First-principles data

Crystal & Space group & System & Method & Spin polarization near the Fermi level [%] & Largest single-site spin moment (m_max) [μ_B] \\
\hline
MgNiPtZn & F-43m, cubic & using the MgIrPtZn cell parameters & SCAN & 19.01 & 0.458 \\